boron carbide in Cm; derived from r²SCAN and from AFQMC on cohesion (with the RPA's size correction); volumetric cohesive energy from auxiliary-field quantum Monte Carlo: 0.8914 eV/Å³